wurtzite magnesium selenide (space group P6₃mc), interstitial H atom, in the growth regime where the defect forms most readily | r²SCAN+rVV10 with HSE06 band edges | formation energy with Fermi level at valence band top (charge +1) 0.04 eV | formation energy with Fermi level at valence band top (charge 0) 2.74 eV | formation energy with Fermi level at valence band top (charge -1) 4.23 eV
orthorhombic CoGeTe (space group Pbca), N substituting for Te, in the growth regime where the defect forms most readily | r²SCAN with HSE06 band edges | formation energy with Fermi level at valence band top (charge +1) 4.44 eV | formation energy with Fermi level at valence band top (charge 0) 4.61 eV | formation energy with Fermi level at valence band top (charge -1) 4.94 eV
trigonal SrZn₂Sb₂ (space group P-3m1), Sr-on-Zn antisite defect, in the growth regime where the defect forms most readily | r²SCAN+rVV10 with HSE06 band edges | formation energy with Fermi level at valence band top (charge 0) 1.70 eV
orthorhombic MgZnS₂ (space group Pmc2₁), interstitial H atom, in the growth regime where the defect forms most readily | r²SCAN with HSE06 band edges | formation energy with Fermi level at valence band top (charge +1) -0.12 eV | formation energy with Fermi level at valence band top (charge 0) 2.89 eV | formation energy with Fermi level at valence band top (charge -1) 4.54 eV
B4C (space group Cm), B vacancy, site 2a at 0.69 0 0.81, in the growth that favours it most | r²SCAN with HSE06 band edges (remark: further charges may be stable) | formation energy with Fermi level at valence band top (charge +1) 0.98 eV | formation energy with Fermi level at valence band top (charge 0) 1.53 eV | formation energy with Fermi level at valence band top (charge -1) 2.87 eV
chalcopyrite ZnSiP2 (space group I-42d), P on Zn's site, in the growth that favours it most | r²SCAN with HSE06 band edges | formation energy with Fermi level at valence band top (charge +3) 0.23 eV | formation energy with Fermi level at valence band top (charge +2) 0.39 eV | formation energy with Fermi level at valence band top (charge +1) 0.99 eV | formation energy with Fermi level at valence band top (charge 0) 2.30 eV | formation energy with Fermi level at valence band top (charge -1) 3.89 eV
monoclinic BaTe₄O₉ (space group C2/c), C substituting for O, 8f (0.01, 0.5, 0.06), growth conditions giving the lowest defect formation energy | r²SCAN with HSE06 band edges (remark: further charges may be stable) | formation energy with Fermi level at valence band top (charge +1) 3.72 eV | formation energy with Fermi level at valence band top (charge 0) 5.42 eV | formation energy with Fermi level at valence band top (charge -2) 10.25 eV
MgCdSi2P4 (space group I-4), Li on Mg's site, in the growth that favours it most | r²SCAN with HSE06 band edges (remark: further charges may be stable) | formation energy with Fermi level at valence band top (charge +2) 1.93 eV | formation energy with Fermi level at valence band top (charge +1) 1.60 eV | formation energy with Fermi level at valence band top (charge 0) 1.33 eV | formation energy with Fermi level at valence band top (charge -1) 1.54 eV
BaCO3 (space group Pmmn), interstitial H, in the growth that favours it most | r²SCAN with HSE06 band edges | formation energy with Fermi level at valence band top (charge +1) -1.28 eV | formation energy with Fermi level at valence band top (charge -1) 5.58 eV
monoclinic BaSe₂ (barium diselenide) (space group C2/c), F substituting for Se, in the growth regime where the defect forms most readily | r²SCAN+rVV10 with HSE06 band edges | formation energy with Fermi level at valence band top (charge +1) 1.03 eV | formation energy with Fermi level at valence band top (charge 0) 1.39 eV | formation energy with Fermi level at valence band top (charge -1) 1.96 eV
trigonal SrMg₂As₂ (space group P-3m1), Mg-on-Sr antisite defect, in the growth regime where the defect forms most readily | r²SCAN+rVV10 with HSE06 band edges | formation energy with Fermi level at valence band top (charge 0) 0.58 eV
Tb3ONSe2 (space group C2/m), Zr on Tb's site, site 4i at 0.39 0 0.06, in the growth that favours it most | r²SCAN with HSE06 band edges (remark: further charges may be stable) | formation energy with Fermi level at valence band top (charge +1) -1.33 eV
Y3CuO6 (space group P-1), C on O's site, site 2i at 0.15 0.29 0.39, in equilibrium with the phases into which the crystal would decompose | r²SCAN with HSE06 band edges (remark: further charges may be stable) | formation energy with Fermi level at valence band top (charge +2) 6.14 eV | formation energy with Fermi level at valence band top (charge +1) 7.57 eV
tetragonal Ba₂HfSe₂S₂ (space group I4/mmm), N substituting for Se, in the growth regime where the defect forms most readily | r²SCAN+rVV10 with HSE06 band edges (remark: further charges may be stable) | formation energy with Fermi level at valence band top (charge 0) 3.61 eV | formation energy with Fermi level at valence band top (charge -1) 4.17 eV
monoclinic CaGeSiO₅ (space group C2/c), vacancy on the O sublattice, 8f (0.19, 0.43, 0.91), growth conditions giving the lowest defect formation energy | r²SCAN with HSE06 band edges | formation energy with Fermi level at valence band top (charge +2) -4.33 eV | formation energy with Fermi level at valence band top (charge +1) -0.17 eV | formation energy with Fermi level at valence band top (charge 0) 2.98 eV | formation energy with Fermi level at valence band top (charge -1) 8.30 eV | formation energy with Fermi level at valence band top (charge -2) 13.79 eV
SrLa2O4 (space group Fd-3m), Cr on La's site, in the growth that favours it most | r²SCAN with HSE06 band edges | formation energy with Fermi level at valence band top (charge -3) 15.68 eV